DFT results

Crystal & Symmetry & Method & Resistivity–mean free path product along the worst axis [×10⁻¹⁶ Ω m²] \\
\hline
CaY₂MgAu₄ & R3̄m & r2SCAN & 14.5 \\
La₄ZnAl₃ & R3̄m & r2SCAN & 39.0 \\
Sc2MgZn3 & P4/mmm & r2SCAN & 15.4 \\
NbV₂Sn & P4/mmm & r2SCAN & 14.9 \\